Simulation summary

formula & symmetry & case & method & result \\
\hline
Zn7Be5Si6O24 & P1 & gap: HSE06, wavelength: 266, thickness: 500 & an independent-particle absorption spectrum (r2SCAN, shifted to HSE06's gap) & calculated absorption onset offset E$_{onset}$ − E$_{g}$ 0.29 eV; refractive index at 266 nm 1.74; refractive-index anisotropy at 266 nm 0.020 \\
ordered Mg$_{1.25}$Cd$_{0.75}$HfO$_{4}$ & C2 & gap: HSE06, wavelength: 589, thickness: 500 & an independent-particle absorption spectrum (r2SCAN+rVV10, shifted to HSE06's gap) & calculated absorption onset offset E$_{onset}$ − E$_{g}$ 0.03 eV; refractive index at 589 nm 1.92; refractive-index anisotropy at 589 nm 0.009 \\
RbLuZnSe$_{3}$ & Cmcm & gap: own, wavelength: 589, thickness: 500 & r2SCAN & calculated absorption onset offset E$_{onset}$ − E$_{g}$ 0.15 eV; calculated Kane energy E$_{P}$ of the lowest direct interband transition 0.26 eV; refractive index at 589 nm 2.38; refractive-index anisotropy at 589 nm 0.151 \\